Crystal; Symmetry; Functional; Remark; Result
Mg6SiGe2; Immm; PET-OMat-S (machine-learned potential); -; conventional cell volume (Z = 2) 391.9 Å³
triclinic Nb1 O7 Sb3; P-1; r²SCAN+rVV10; -; "unit cell volume 702.2 Å³; number of atoms in the cell 44"
orthorhombic Al5 As1 Se4; Immm; r2SCAN; -; volume of the unit cell (20 atoms) 392.1 Å³
NbCoNiSi2; F222; r2SCAN; doubtful; "conventional cell volume 254.7 Å³; number of atoms in the cell 20; volume per atom 12.74 Å³"
trigonal Al1 As3 In2; P3m1; PBE; -; cell volume V (Z = 1) 164.9 Å³
cubic Eu1 K1 O6 W2; Fm-3m; r2SCAN; -; unit cell volume (40 atoms) 492.4 Å³
tetragonal Au1 La2 Zn1; P4/mmm; PBE; -; "unit cell volume 107.5 Å³; number of formula units Z 1; volume per atom 26.89 Å³"
CuNb2Sb3; P-4m2; r²SCAN+SOC; -; "conventional cell volume 119.0 Å³; number of formula units Z 1; volume per atom 19.83 Å³"